Simulation summary

Zn2GaO2N [Cmc21], Si on Ga's site by HSE06 hybrid DFT → donor level (+/0) above Ev 2.61 eV, donor level (+/0) below Ec 0.03 eV
a-O60Sc40, Li interstitial, average over sites by r2SCAN meta-GGA (remark: the same calculation in HSE06 failed its lab check; a learned potential made the glass) → donor level (+/0) above Ev 4.04 eV
HoNaRb2F6 [I4/m], O replacing F, Wyck. 4e, frac. coords [0, 0, 0.26] by r2SCAN with HSE06 band edges (remark: 4f levels left out) → double donor level (2+/+) above Ev 0.74 eV, double donor level (2+/+) below Ec 8.15 eV, donor level (+/0) above Ev 2.04 eV, donor level (+/0) below Ec 6.85 eV, acceptor level (0/-) above Ev 4.71 eV, acceptor level (0/-) below Ec 4.18 eV
K8At5Br3 [R-3m], H interstitial by r2SCAN+rVV10 with HSE06 band edges → donor level (+/0) above Ev 1.95 eV, donor level (+/0) below Ec 2.07 eV, acceptor level (0/-) above Ev 2.25 eV, acceptor level (0/-) below Ec 1.77 eV
CsLiHgTe2 [I-4m2], N on Te's site by r2SCAN+rVV10 with HSE06 band edges → acceptor level (0/-) above Ev 0.96 eV, acceptor level (0/-) below Ec 0.54 eV
SrBaO2 [R-3m], F replacing O by HSE06 hybrid DFT → donor level (+/0) above Ev 4.00 eV, donor level (+/0) below Ec 0.00 eV
C6H4N4O3Zn [P21/c], Cl on O's site, site 4e at 0.29 0.55 0.7 by HSE06 hybrid DFT → donor level (+/0) above Ev 1.57 eV, donor level (+/0) below Ec 2.66 eV, acceptor level (0/-) above Ev 1.87 eV, acceptor level (0/-) below Ec 2.36 eV
alpha-quartz germanium oxide [P3_121], O vacancy neighboring F replacing O by PBE0 → transition level (+/-) above Ev 4.53 eV
InTm2Na3Se6 [C2/m], Tm vacancy by r2SCAN+rVV10 with HSE06 band edges (remark: further charges may be stable; 4f levels left out) → triple donor level (3+/2+) above Ev 0.30 eV, triple donor level (3+/2+) below Ec 1.90 eV, double donor level (2+/+) above Ev 0.36 eV, double donor level (2+/+) below Ec 1.85 eV, transition level (+/2-) above Ev 0.99 eV, transition level (+/2-) below Ec 1.21 eV
α-quartz SiO2 [P3221], B on Si's site by HSE06 hybrid DFT (remark: further charges may be stable) → transition level (2+/0) above Ev 0.48 eV, transition level (2+/0) below Ec 7.33 eV, acceptor level (0/-) above Ev 1.80 eV, acceptor level (0/-) below Ec 6.01 eV
Mg2SiSe4 [Pnma], P on Si's site by r2SCAN with HSE06 band edges (remark: further charges may be stable) → transition level (+/-) above Ev 1.79 eV, transition level (+/-) below Ec 1.27 eV, transition level (-/3-) above Ev 2.75 eV, transition level (-/3-) below Ec 0.32 eV
β-Ga2O3 [C2/m], Al on Ga's site next to a vacancy of Ga by PBE0 (remark: Al_Ga–v_Ga(+1) can rearrange into a lower defect; Al_Ga–v_Ga can rearrange into a lower defect) → donor level (+/0) above Ev 1.28 eV
molybdenum sulfoselenide [P-3m1], Mo vacancy by r2SCAN+rVV10 with HSE06 band edges → donor level (+/0) above Ev 0.01 eV, donor level (+/0) below Ec 1.25 eV, acceptor level (0/-) above Ev 0.38 eV, acceptor level (0/-) below Ec 0.88 eV, double acceptor level (-/2-) above Ev 0.85 eV, double acceptor level (-/2-) below Ec 0.41 eV
Sr2BN2F [Pnma], B-on-N antisite, Wyckoff position 4c at (0.32, 0.25, 0.73) by r2SCAN with HSE06 band edges → double donor level (2+/+) above Ev 0.57 eV, double donor level (2+/+) below Ec 3.17 eV, donor level (+/0) above Ev 0.64 eV, donor level (+/0) below Ec 3.10 eV, double acceptor level (-/2-) above Ev 3.14 eV, double acceptor level (-/2-) below Ec 0.60 eV
CdZn4Se4S [Imm2], F on S's site by HSE06 hybrid DFT → transition level (+/-) above Ev 1.89 eV, transition level (+/-) below Ec 0.41 eV
strontianite (strontium carbonate), O vacancy, 8d site (0.09, 0.03, 0.82) by r2SCAN with HSE06 band edges → double donor level (2+/+) above Ev 1.49 eV, double donor level (2+/+) below Ec 4.95 eV, donor level (+/0) above Ev 2.48 eV, donor level (+/0) below Ec 3.97 eV, acceptor level (0/-) above Ev 5.61 eV, acceptor level (0/-) below Ec 0.83 eV
zircon-type ZrSiO4, P replacing Si neighboring F replacing O by r2SCAN meta-GGA (remark: some electrons of F_O–P_Si(-4) may be the host's own) → transition level (0/4-) above Ev 5.13 eV
KAgHfTe2Se [P21/m], N on Se's site by r2SCAN+rVV10 with HSE06 band edges → acceptor level (0/-) above Ev 0.03 eV, acceptor level (0/-) below Ec 0.59 eV
a-Al20La20O60, Ga replacing La, average over sites by r2SCAN meta-GGA (remark: the same calculation in HSE06 failed its lab check; a learned potential made the glass) → donor level (+/0) above Ev 0.19 eV, acceptor level (0/-) above Ev 3.42 eV, double acceptor level (-/2-) above Ev 2.78 eV, transition level (0/2-) above Ev 3.10 eV
Ba3(BO3)As [P63/mmc], Fe on Ba's site, site 2b at 0 0 0.25 by r2SCAN with HSE06 band edges → acceptor level (0/-) above Ev 1.69 eV, acceptor level (0/-) below Ec 0.60 eV, double acceptor level (-/2-) above Ev 2.14 eV
monoclinic HfO2 [P21/c], W on Hf's site next to interstitial H by HSE06 hybrid DFT (remark: some electrons of W_Hf–H_i(-2) may be the host's own) → double acceptor level (-/2-) above Ev 5.00 eV, double acceptor level (-/2-) below Ec 0.68 eV
corundum (aluminium oxide), Mg replacing Al neighboring Cl replacing O by HSE06 hybrid DFT → transition level (2+/0) above Ev 0.60 eV, transition level (2+/0) below Ec 7.51 eV
Sr2Zr3O8 [C2/m], Al on Zr's site, site 2a at 0 0 0 by r2SCAN with HSE06 band edges (remark: further charges may be stable) → donor level (+/0) above Ev 1.25 eV, donor level (+/0) below Ec 4.26 eV, acceptor level (0/-) above Ev 1.41 eV, acceptor level (0/-) below Ec 4.09 eV
CdErCsTe3 [Cmcm], N replacing Te, frac. coords [0, 0.38, 0.54], Wyckoff symbol 8f by DD-RSH-CAM (remark: 4f levels left out) → transition level (+/-) above Ev 0.63 eV, transition level (+/-) below Ec 1.92 eV